{"compound": "Ti₆CoCu₅", "space_group": "C2/m", "method": "DFT-LDA", "total spin moment [μB/formula unit]": 0.00}
{"compound": "PbGe₃O₈", "space_group": "P3̄m1", "method": "r²SCAN+rVV10", "net magnetic moment per f.u. [μ_B]": 0.00}
{"compound": "NiPSe", "space_group": "P2₁3", "method": "DFT (r2SCAN)", "net moment per formula unit [μB]": 0.00}
{"compound": "NbTe₂", "space_group": "R3m", "method": "r²SCAN+rVV10", "remark": "the magnetic order is undecided", "total spin moment [μB/formula unit]": 0.86}
{"compound": "HfV₂O₇", "space_group": "Pa3̄", "method": "r²SCAN+U", "magnetic moment per formula unit [μB]": 0.00}
{"compound": "Co2B", "space_group": "I4/mcm", "method": "DFT (PBE)", "total magnetic moment [μB/formula unit]": 1.85}
{"compound": "NbCoNi2Al4", "space_group": "P4/mmm", "method": "hybrid DFT (HSE06)", "remark": "another spin order may be lower", "magnetic moment per formula unit [μB]": 1.43}
{"compound": "Cs₃NaPu₂I₉", "space_group": "C2/m", "method": "r²SCAN+U", "magnetic moment [μB per formula unit]": 11.00}
{"compound": "RbLaZn₂Sb₂O", "space_group": "P4/nmm", "method": "r²SCAN+rVV10", "magnetic moment [μB per formula unit]": 0.00}
{"compound": "Co₂In₂O₇", "space_group": "I4₁/amd", "method": "r²SCAN+U", "magnetic moment per formula unit [μB]": 0.00}
{"compound": "Gd2GeAt2", "space_group": "P-3m1", "method": "r²SCAN+rVV10", "net magnetic moment [μB per formula unit]": 0.00}
{"compound": "La(CN2)F", "space_group": "P21/m", "method": "DFT (r2SCAN)", "total spin moment [μB/formula unit]": 0.00}
{"compound": "HfVS₂Se₂", "space_group": "P3̄m1", "method": "r²SCAN+rVV10", "remark": "another spin order may be lower", "total magnetic moment [μB/formula unit]": 1.05}
{"compound": "KNa2GaS3", "space_group": "P21/c", "method": "DFT (r2SCAN)", "total magnetic moment [μB/formula unit]": 0.00}
{"compound": "CsHf₈Ti₁₆C₁₆S₁₂", "space_group": "P6̄m2", "method": "DFT (r2SCAN)", "net moment [μB/formula unit]": 0.00}
{"compound": "FePt₃Mg₂", "space_group": "P4/mmm", "method": "DFT (PBEsol)", "remark": "another spin order may be lower", "net magnetic moment [μB/formula unit]": 3.63}
{"compound": "ScTi₃N₃", "space_group": "Pm3̄m", "method": "DFT (r2SCAN)", "magnetic moment per formula unit [μB]": 1.11}
{"compound": "Ti₉PbSi₂C₆", "space_group": "R3m", "method": "DFT (r2SCAN)", "magnetic moment [μB/formula unit]": 0.00}
{"compound": "NdZr₁₅O₃₂", "space_group": "P1", "method": "PBE0", "remark": "4f moments left out; the magnetic order is undecided", "magnetic moment [μB/formula unit]": 1.00}
{"compound": "BiAlSn6O16", "space_group": "P2", "method": "DFT (r2SCAN)", "total moment μ_tot [μB per formula unit]": 0.00}
{"compound": "NaFe4As2", "space_group": "P42/mnm", "method": "DFT (r2SCAN)", "total magnetic moment [μB/formula unit]": 0.00}
{"compound": "MgNiO2", "space_group": "P2/m", "method": "r²SCAN+U", "total magnetic moment [μB per formula unit]": 0.00}
{"compound": "MgZnTh₂N₄", "space_group": "Pmc2₁", "method": "DFT (r2SCAN)", "net magnetic moment [μB/formula unit]": 0.00}
{"compound": "Mg₂RuO₄", "space_group": "Imma", "method": "DFT (r2SCAN)", "magnetic moment per formula unit [μB]": 0.00}
{"compound": "MnAg₂Au₆Cu₂", "space_group": "C2/m", "method": "DFT (r2SCAN)", "remark": "another spin order may be lower", "total magnetic moment [μB/formula unit]": 4.37}
{"compound": "IrCoNi₂Si₂", "space_group": "P4mm", "method": "DFT (r2SCAN)", "remark": "another spin order may be lower", "total spin moment per formula unit [μB]": 1.53}
{"compound": "Li₂Ba₂O₃", "space_group": "I2₁3", "method": "hybrid DFT (HSE06)", "net magnetic moment [μB/formula unit]": 0.00}
{"compound": "Pd₈Si", "space_group": "I4/mmm", "method": "r²SCAN+rVV10", "total spin moment per formula unit [μB]": 0.00}
{"compound": "KErTe₂", "space_group": "R3̄m", "method": "r²SCAN+rVV10", "remark": "4f moments left out", "net magnetic moment [μB/formula unit]": 0.00}
{"compound": "TlNbI₆", "space_group": "R3̄", "method": "r²SCAN+rVV10", "magnetic moment per formula unit [μB]": 0.00}
{"compound": "Pr₂Ga", "space_group": "Pnma", "method": "rev-vdW-DF2", "remark": "4f moments left out", "total magnetic moment [μB per formula unit]": 0.00}
{"compound": "VFe3", "space_group": "Pm-3m", "method": "EV93", "remark": "doubtful; another spin order may be lower", "magnetic moment [μB/formula unit]": 4.75}